Simulation summary

DFT (PBEsol) predicts that MoPdNi2Ge2 [P4mm] has a computed band gap of 0.00 eV.
r2SCAN+rVV10 predicts that FrEuCl3 [P4/mbm] has a computed band gap of 0.96 eV.
r2SCAN+rVV10 predicts that GePbC2 [P3m1] (pressure: 4 GPa) has a computed band gap of 0.00 eV.
PBE0-1/3 predicts that cubic sodium antimonide has a computed band gap of 2.03 eV. Experiment gives Na3Sb (hexagonal, Na3As type, P63/mmc) a band gap of 1.1 eV (n-type).
LAK gives α-quartz-type gallium arsenate [P3_121] a computed band gap of 4.07 eV.
r2SCAN meta-GGA gives Ni3Si2 [Cmcm] a computed band gap of 0.00 eV.
r2SCAN meta-GGA predicts that LaTiSi [P4/nmm] has a computed band gap of 0.00 eV.
HSE06 hybrid DFT predicts that Ba2AuF6 [Cmce] has a computed band gap of 2.68 eV.
HSE06 hybrid DFT gives Na3Ag3MgBr8 [R-3m] a computed band gap of 3.81 eV.
HSE06 hybrid DFT gives LiCa2MnH6 [Fm-3m] a computed band gap of 3.57 eV.
HSE06 hybrid DFT predicts that SrSnGeO5 [P-1] has a computed band gap of 4.30 eV.
HSE06 hybrid DFT gives sodium hydrosulfide (NaHS) [I4/m] (+2.4% (001) biaxial strain, out-of-plane dimension fixed) a computed band gap of 3.82 eV.
HSE06 hybrid DFT predicts that K3CmF8 [I4/mmm] has a computed band gap of 1.13 eV.
HSE06 hybrid DFT predicts that CsSeO2F [P2_1/m] has a computed band gap of 4.91 eV.
HSE06 hybrid DFT gives Cu3Au-type Mn3Ge (uniaxial strain ∥ [001]: +1.2%) a computed band gap of 0.00 eV. In experiments on unstrained Mn3Ge (phase not stated), the band gap is 0 eV (a metal, no gap).
DFT (PBEsol) gives In3GaAs3Sb [Pm] (+1.5% strain along [001], no Poisson relaxation) a computed band gap of 0.00 eV.
r2SCAN meta-GGA gives Ba6MgAu3 [P2_1/m] a computed band gap of 0.00 eV.
HSE06 hybrid DFT gives C16H28N2O16S2 [P-1] a computed band gap of 4.03 eV.
HSE06 hybrid DFT predicts that Sn3TeSe2 [Immm] has a computed band gap of 0.00 eV.
HSE12s gives an atomically thin sheet of SnMoS4 (biaxial in-plane strain ε = +0.8%) a computed band gap of 0.18 eV.
r2SCAN meta-GGA predicts that Pb3PtS7Te [R3m] has a computed band gap of 0.43 eV.
HSE06 hybrid DFT gives Ba2HfTe2S2 [I4/mmm] a computed band gap of 0.81 eV.
HSE06 hybrid DFT predicts that the (110) surface of Y4RuCu3 [P4/mmm] (12.0 Å film) has a computed band gap of 0.00 eV.
HSE06 hybrid DFT gives GaC3NH12 [R3m] a computed band gap of 6.87 eV.